DFT results

| compound | symmetry | method | result |
|---|---|---|---|
| Co₄PtNi₄ | I4/mmm, No. 139 | r2SCAN | unit cell volume (Z = 2) 201.7 Å³; volume per atom 11.21 Å³ |
| C₄H₁₄Br₂N₂NiO₆ | P2₁/c, No. 14 | r²SCAN+U+rVV10 | unit cell volume (Z = 2) 557.4 Å³ |
| Mg₂MnPBr₃ | P3̄m1, No. 164 | r²SCAN+rVV10 | conventional cell volume (Z = 2) 327.5 Å³; volume per atom 23.39 Å³ |
| P₄N₃Cl₁₁ | P1, No. 1 | r2SCAN | volume of the unit cell (Z = 1) 503.6 Å³ |